- Li4PdZrO6 [C2]: r²SCAN mean electron mass 2.40 m_e
- MgSiO3 [P2_1/c]: GGA-PBEsol mean electron mass 0.42 m_e
- BSeF [Pm]: r2SCAN+rVV10 mean electron mass 0.45 m_e
- AcPO4 [P2_1/c]: r²SCAN mean electron mass 0.42 m_e
- KInAs2O7 [P-1]: r²SCAN mean electron mass 0.46 m_e
- BeCdZnTe2Se [C2]: r²SCAN mean electron mass 0.15 m_e
- Ce2Ti2SiO9 [C2/m]: r2SCAN+U mean electron mass 2.50 m_e
- Sc2Y3AlN6 [Cmmm]: r²SCAN mean electron mass 0.26 m_e
- Rb3Cd2ZnF9 [P-3m1]: r²SCAN mean electron mass 0.46 m_e
- SrCa2PdO5 [Immm]: r²SCAN mean electron mass 0.32 m_e
- Na2TlSnBr6 [R3]: r2SCAN+rVV10 mean electron mass 8.50 m_e
- LuIn2GaN4 [P3m1]: MS0 mean electron mass 0.12 m_e